Calculations on C<sub>8</sub>H<sub>6</sub>BrN<sub>3</sub>O<sub>2</sub> in P-1, no. 2 with r²SCAN+rVV10 yield a V<sub>zz</sub> at the Br nucleus of 77.2 ×10²¹ V/m², an EFG asymmetry parameter η at the Br site of 0.05, an unsigned quadrupole coupling constant (QCC) of Br of 576 MHz and a max. NQR freq. (Br) of 288 MHz.

Calculations on ScTaRh<sub>2</sub> in P4/mmm, no. 123 with DFT (r2SCAN) yield a V<sub>zz</sub> at the Sc nucleus of -1.26 ×10²¹ V/m², an EFG asymmetry parameter η at the Sc site of 0.00, an unsigned quadrupole coupling constant (QCC) of Sc of 6.68 MHz, a max. NQR freq. (Sc) of 1.43 MHz, a V<sub>zz</sub> at the Ta nucleus of -1.15 ×10²¹ V/m² and an EFG asymmetry parameter η at the Ta site of 0.00.

With DFT (r2SCAN), we obtain for InNbB<sub>2</sub>O<sub>6</sub> in Pmn2<sub>1</sub>, no. 31 a V<sub>zz</sub> at the In nucleus of 3.88 ×10²¹ V/m², an EFG asymmetry parameter η at the In site of 0.82, an unsigned quadrupole coupling constant (QCC) of In of 72.3 MHz, a max. NQR freq. (In) of 11.4 MHz, a V<sub>zz</sub> at the Nb nucleus of -3.07 ×10²¹ V/m² and an EFG asymmetry parameter η at the Nb site of 0.13.

With r²SCAN+rVV10, we obtain for Cs<sub>2</sub>Ca<sub>3</sub>Br<sub>8</sub> in C2/m, no. 12 a V<sub>zz</sub> at the Cs nucleus of -6.64 ×10²¹ V/m², an EFG asymmetry parameter η at the Cs site of 0.25, an unsigned quadrupole coupling constant (QCC) of Cs of 0.551 MHz and a max. NQR freq. (Cs) of 0.117 MHz.